Calculated properties

Ca₂PO₃N (Pnma, No. 62), mobile electrons
functional: r²SCAN + SOC
Seebeck coefficient at 300 K (doping 1e+18 per cm³): -432 μV/K
Seebeck coefficient at 300 K (doping 1e+19 per cm³): -240 μV/K
Seebeck coefficient at 300 K (doping 1e+20 per cm³): -83 μV/K
Seebeck coefficient at 300 K (doping 1e+21 per cm³): -65 μV/K

DyAgTe2 (P-421m), electrons
functional: r²SCAN + SOC
remark: The undoped crystal's own electrons and holes change the coefficient by 10 μV/K or more up to 10¹⁸ per cm³ at 900 K, and the second set's often at heavier doping and lower temperature too. Those values hang on the gap, and on giving electrons and holes the same relaxation time. r2SCAN usually makes a gap too narrow. In the DFT code and without spin-orbit coupling, HSE06 gives these bands a gap of 1.42 eV
Seebeck coefficient at 300 K (doping 1e+18 per cm³): -455 μV/K
Seebeck coefficient at 300 K (doping 1e+19 per cm³): -266 μV/K
Seebeck coefficient at 300 K (doping 1e+20 per cm³): -128 μV/K
Seebeck coefficient at 300 K (doping 1e+21 per cm³): -48 μV/K

Pb3SnTe4 (P4/mmm), holes
functional: HSE06 + SOC
Seebeck coefficient at 300 K (doping 1e+18 per cm³): 56 μV/K
Seebeck coefficient at 300 K (doping 1e+19 per cm³): 109 μV/K
Seebeck coefficient at 300 K (doping 1e+20 per cm³): 82 μV/K
Seebeck coefficient at 300 K (doping 1e+21 per cm³): 38 μV/K

AlSnSe₂ (I4/mcm, No. 140), p-type conduction
functional: HSE06 + SOC
Seebeck coefficient at 300 K (doping 1e+18 per cm³): -3 μV/K
Seebeck coefficient at 300 K (doping 1e+19 per cm³): -3 μV/K
Seebeck coefficient at 300 K (doping 1e+20 per cm³): -3 μV/K
Seebeck coefficient at 300 K (doping 1e+21 per cm³): -3 μV/K

KSbB₂O₆ (Cc, No. 9), p-type conduction
functional: r²SCAN + SOC
remark: The holes are so heavy that they may hop rather than move in bands, which the calculation assumes
Seebeck coefficient at 300 K (doping 1e+18 per cm³): 708 μV/K
Seebeck coefficient at 300 K (doping 1e+19 per cm³): 510 μV/K
Seebeck coefficient at 300 K (doping 1e+20 per cm³): 314 μV/K
Seebeck coefficient at 300 K (doping 1e+21 per cm³): 133 μV/K

C₈HCsN₄O₂ (P-1, No. 2), mobile electrons
functional: HSE06 + SOC
remark: The electrons are so heavy that they may hop rather than move in bands, which the calculation assumes
Seebeck coefficient at 300 K (doping 1e+18 per cm³): -714 μV/K
Seebeck coefficient at 300 K (doping 1e+19 per cm³): -516 μV/K
Seebeck coefficient at 300 K (doping 1e+20 per cm³): -318 μV/K
Seebeck coefficient at 300 K (doping 1e+21 per cm³): -124 μV/K

Ba₉Ge₄O (I4/m, No. 87), mobile electrons
functional: r²SCAN + SOC
remark: The undoped crystal's own electrons and holes change the coefficient by 10 μV/K or more up to 10¹⁹ per cm³ at 600 K and up to 10²⁰ at 900 K, and the second set's often at heavier doping and lower temperature too. Those values hang on the gap, and on giving electrons and holes the same relaxation time. r2SCAN usually makes a gap too narrow. HSE06 gives these bands a gap of 0.39 eV
Seebeck coefficient at 300 K (doping 1e+18 per cm³): -426 μV/K
Seebeck coefficient at 300 K (doping 1e+19 per cm³): -244 μV/K
Seebeck coefficient at 300 K (doping 1e+20 per cm³): -101 μV/K
Seebeck coefficient at 300 K (doping 1e+21 per cm³): -31 μV/K

Cu2HgSnTeSe3 (Cm), holes
functional: r²SCAN + SOC
remark: The undoped crystal's own electrons and holes change the coefficient by 10 μV/K or more up to 10²⁰ per cm³ at 300 K, up to 10²⁰ at 600 K and up to 10²⁰ at 900 K, and the second set's often at heavier doping and lower temperature too. Those values, of which some even have their sign reversed, hang on the overlap, and on giving electrons and holes the same relaxation time. r2SCAN can close a real gap
Seebeck coefficient at 300 K (doping 1e+18 per cm³): -20 μV/K
Seebeck coefficient at 300 K (doping 1e+19 per cm³): 6 μV/K
Seebeck coefficient at 300 K (doping 1e+20 per cm³): 95 μV/K
Seebeck coefficient at 300 K (doping 1e+21 per cm³): 54 μV/K

RbSn₂Br₅ (I4/mcm, No. 140), p-type conduction
functional: r²SCAN + SOC
Seebeck coefficient at 300 K (doping 1e+18 per cm³): 678 μV/K
Seebeck coefficient at 300 K (doping 1e+19 per cm³): 479 μV/K
Seebeck coefficient at 300 K (doping 1e+20 per cm³): 284 μV/K
Seebeck coefficient at 300 K (doping 1e+21 per cm³): 108 μV/K

CdSnSbP (I2₁2₁2₁, No. 24), mobile electrons
functional: HSE06 + SOC
Seebeck coefficient at 300 K (doping 1e+18 per cm³): -124 μV/K
Seebeck coefficient at 300 K (doping 1e+19 per cm³): -44 μV/K

SrIrP (P2₁3, No. 198), mobile electrons
functional: HSE06 + SOC
Seebeck coefficient at 300 K (doping 1e+18 per cm³): 4 μV/K
Seebeck coefficient at 300 K (doping 1e+19 per cm³): 4 μV/K
Seebeck coefficient at 300 K (doping 1e+20 per cm³): 4 μV/K
Seebeck coefficient at 300 K (doping 1e+21 per cm³): 2 μV/K

Mg₃Nb₂O₈ (Cmce, No. 64), mobile electrons
functional: HSE06 + SOC
Seebeck coefficient at 300 K (doping 1e+18 per cm³): -660 μV/K
Seebeck coefficient at 300 K (doping 1e+19 per cm³): -462 μV/K
Seebeck coefficient at 300 K (doping 1e+20 per cm³): -266 μV/K
Seebeck coefficient at 300 K (doping 1e+21 per cm³): -95 μV/K

LaYCu2O2S2 (P4mm), holes
functional: HSE06 + SOC
Seebeck coefficient at 300 K (doping 1e+18 per cm³): 590 μV/K
Seebeck coefficient at 300 K (doping 1e+19 per cm³): 392 μV/K
Seebeck coefficient at 300 K (doping 1e+20 per cm³): 204 μV/K
Seebeck coefficient at 300 K (doping 1e+21 per cm³): 66 μV/K

Sr₂CaAsN (Imma, No. 74), p-type conduction
functional: r²SCAN + SOC
remark: The undoped crystal's own electrons and holes change the coefficient by 10 μV/K or more up to 10¹⁸ per cm³ at 900 K, and the second set's often at heavier doping and lower temperature too. Those values hang on the gap, and on giving electrons and holes the same relaxation time. r2SCAN usually makes a gap too narrow. HSE06 gives these bands a gap of 1.09 eV
Seebeck coefficient at 300 K (doping 1e+18 per cm³): 393 μV/K
Seebeck coefficient at 300 K (doping 1e+19 per cm³): 207 μV/K
Seebeck coefficient at 300 K (doping 1e+20 per cm³): 88 μV/K
Seebeck coefficient at 300 K (doping 1e+21 per cm³): 54 μV/K

Ba₂B₁₀O₁₇ (P-1, No. 2), p-type conduction
functional: r²SCAN + SOC
remark: The holes are so heavy that they may hop rather than move in bands, which the calculation assumes
Seebeck coefficient at 300 K (doping 1e+18 per cm³): 685 μV/K
Seebeck coefficient at 300 K (doping 1e+19 per cm³): 487 μV/K
Seebeck coefficient at 300 K (doping 1e+20 per cm³): 290 μV/K
Seebeck coefficient at 300 K (doping 1e+21 per cm³): 107 μV/K

RbZn(HSeO₃)₂Cl (P2/c, No. 13), p-type conduction
functional: r²SCAN + SOC
remark: The holes are so heavy that they may hop rather than move in bands, which the calculation assumes
Seebeck coefficient at 300 K (doping 1e+18 per cm³): 729 μV/K
Seebeck coefficient at 300 K (doping 1e+19 per cm³): 531 μV/K
Seebeck coefficient at 300 K (doping 1e+20 per cm³): 336 μV/K
Seebeck coefficient at 300 K (doping 1e+21 per cm³): 158 μV/K

CsHS₂O₇ (P-1, No. 2), p-type conduction
functional: r²SCAN + SOC
remark: The holes are so heavy that they may hop rather than move in bands, which the calculation assumes
Seebeck coefficient at 300 K (doping 1e+18 per cm³): 748 μV/K
Seebeck coefficient at 300 K (doping 1e+19 per cm³): 550 μV/K
Seebeck coefficient at 300 K (doping 1e+20 per cm³): 351 μV/K
Seebeck coefficient at 300 K (doping 1e+21 per cm³): 152 μV/K

SrGe(PO₄)₂ (C2/c, No. 15), mobile electrons
functional: HSE06 + SOC
Seebeck coefficient at 300 K (doping 1e+18 per cm³): -433 μV/K
Seebeck coefficient at 300 K (doping 1e+19 per cm³): -241 μV/K
Seebeck coefficient at 300 K (doping 1e+20 per cm³): -86 μV/K
Seebeck coefficient at 300 K (doping 1e+21 per cm³): -46 μV/K

YAl₃N₄ (Cm, No. 8), mobile electrons
functional: HSE06 + SOC
Seebeck coefficient at 300 K (doping 1e+18 per cm³): -333 μV/K
Seebeck coefficient at 300 K (doping 1e+19 per cm³): -152 μV/K
Seebeck coefficient at 300 K (doping 1e+20 per cm³): -41 μV/K

In₂Se₃ (indium sesquiselenide) (P-3m1, No. 164), p-type conduction
functional: HSE06 + SOC
Seebeck coefficient at 300 K (doping 1e+18 per cm³): 678 μV/K
Seebeck coefficient at 300 K (doping 1e+19 per cm³): 480 μV/K
Seebeck coefficient at 300 K (doping 1e+20 per cm³): 284 μV/K
Seebeck coefficient at 300 K (doping 1e+21 per cm³): 100 μV/K

Ag2Se (Pnma), electrons
functional: r²SCAN + SOC
remark: The undoped crystal's own electrons and holes change the coefficient by 10 μV/K or more up to 10¹⁹ per cm³ at 300 K, up to 10²⁰ at 600 K and up to 10²⁰ at 900 K, and the second set's often at heavier doping and lower temperature too. Those values, of which some even have their sign reversed, hang on the gap, and on giving electrons and holes the same relaxation time. r2SCAN usually makes a gap too narrow. HSE06 gives these bands a gap of 0.28 eV
Seebeck coefficient at 300 K (doping 1e+18 per cm³): -2 μV/K
Seebeck coefficient at 300 K (doping 1e+19 per cm³): -106 μV/K
Seebeck coefficient at 300 K (doping 1e+20 per cm³): -58 μV/K

La₅GaTe₈ (I-4, No. 82), mobile electrons
functional: r²SCAN + SOC
remark: The undoped crystal's own electrons and holes change the coefficient by 10 μV/K or more up to 10¹⁸ per cm³ at 900 K, and the second set's often at heavier doping and lower temperature too. Those values hang on the gap, and on giving electrons and holes the same relaxation time. r2SCAN usually makes a gap too narrow. HSE06 gives these bands a gap of 1.38 eV
Seebeck coefficient at 300 K (doping 1e+18 per cm³): -427 μV/K
Seebeck coefficient at 300 K (doping 1e+19 per cm³): -236 μV/K
Seebeck coefficient at 300 K (doping 1e+20 per cm³): -98 μV/K
Seebeck coefficient at 300 K (doping 1e+21 per cm³): -67 μV/K

LiGeBO₄ (I-4, No. 82), mobile electrons
functional: r²SCAN + SOC
Seebeck coefficient at 300 K (doping 1e+18 per cm³): -424 μV/K
Seebeck coefficient at 300 K (doping 1e+19 per cm³): -232 μV/K
Seebeck coefficient at 300 K (doping 1e+20 per cm³): -79 μV/K

LaCuW₂O₈ (P-1, No. 2), p-type conduction
functional: r²SCAN + SOC
remark: The undoped crystal's own electrons and holes change the coefficient by 10 μV/K or more up to 10¹⁸ per cm³ at 900 K, and the second set's often at heavier doping and lower temperature too. Those values hang on the gap, and on giving electrons and holes the same relaxation time. r2SCAN usually makes a gap too narrow. HSE06 gives these bands a gap of 2.63 eV
Seebeck coefficient at 300 K (doping 1e+18 per cm³): 687 μV/K
Seebeck coefficient at 300 K (doping 1e+19 per cm³): 489 μV/K
Seebeck coefficient at 300 K (doping 1e+20 per cm³): 294 μV/K
Seebeck coefficient at 300 K (doping 1e+21 per cm³): 116 μV/K